Calculated properties

formula	symmetry	case	functional	remark	result
orthorhombic Rh4 Sm5	Pnma, orthorhombic	-	r2SCAN	-	average volume per atom 23 Å^3/atom
triclinic Hf2 Nb1 O8 Ti1	P1, triclinic	neutral oxygen-site vacancy (site 4 of 4), 36-atom simulation cell, with respect to the elemental phases	r2SCAN	doubtful: it includes the strain energy of another functional's geometry	formation enthalpy 6.2 eV
tetragonal Ir1 O20 Ta1 Ti8	I-4, tetragonal	-	r2SCAN	-	modulus of rigidity (G) 58 GPa; modulus of elasticity in tension 158 GPa
stannite-type Cu2MgSnS4	-	-	r2SCAN	-	modulus of rigidity (G) 26 GPa; modulus of elasticity in tension 71 GPa
epsilon-MoO3	-	electrons in the conduction band	r²SCAN with spin–orbit coupling	-	Seebeck coefficient S at T = 900 K and doping concentration 1e+18 cm⁻³ -734 uV/K; Seebeck coefficient S at T = 900 K and doping concentration 1e+19 cm⁻³ -536 uV/K; Seebeck coefficient S at T = 900 K and doping concentration 1e+20 cm⁻³ -339 uV/K; Seebeck coefficient S at T = 900 K and doping concentration 1e+21 cm⁻³ -153 uV/K
K3LiP2O7	C2221	(010) surface, ending in Li over half a plane of K and 2 O	r2SCAN	-	outward displacement of the outermost Li atoms relative to the slab centre -0.51 angstrom
cubic B1 Rh3 U1	Pm-3m, cubic	-	r2SCAN	-	J_s 0.33 T; spin polarization at the Fermi level 94 %
monoclinic K2 Mg2 S3	C2/c, monoclinic	-	r²SCAN+rVV10	-	first-neighbor distance r(Mg–S) 2.43 angstrom; first-neighbor distance r(K–S) 3.01 angstrom
trigonal Ba1 O6 Ru2	P-31m, trigonal	calculated at 600 K	r2SCAN	-	a-axis lattice thermal conductivity 3.9 W m⁻¹ K⁻¹; κ_L along b 3.9 W m⁻¹ K⁻¹; LTC along the c-axis 1.6 W m⁻¹ K⁻¹
tetragonal Ga1 O3 Si1 (001)	P43212, tetragonal	-	band alignment in G0W0 (on r²SCAN's bands)	-	IP (G0W0, most stable surface) 7.56 eV; electron affinity χ of the lowest-energy surface from G_0W_0 1.61 eV
orthorhombic Ca1 Li1 O4 V1	Cmcm, orthorhombic	calculated at 300 K	r2SCAN	-	a-axis lattice thermal conductivity 6.0 W m⁻¹ K⁻¹; κ_L along b 4.4 W m⁻¹ K⁻¹; LTC along the c-axis 5.7 W m⁻¹ K⁻¹
orthorhombic Al1 Co1 Mn1 Si1	Pmmm, orthorhombic	-	r2SCAN	-	avg. Bader charge (Mn) -0.81 e; avg. Bader charge (Co) -1.20 e; avg. Bader charge (Al) 2.12 e; avg. Bader charge (Si) -0.11 e
tetragonal In1 Mg2 Sn1 Sr1	I4mm, tetragonal	-	r2SCAN	-	K_0 42 GPa
monoclinic La1 O4 Sb1 (001)	P21/c, monoclinic	top layer O, then LaO, from the bulk band edges	HSE06	-	surface electron affinity (EA) 1.8 eV
rhombohedral Bi1 Fe1 O3	R3m, rhombohedral	-	r²SCAN+U	-	percent a-axis strain at 1% volumetric strain 0.27; percentage change in lattice constant c for a volume change of 1% 0.46
AgBiOTe	P4/nmm	-	HISS+SOC	-	average volume per atom 21 Å^3/atom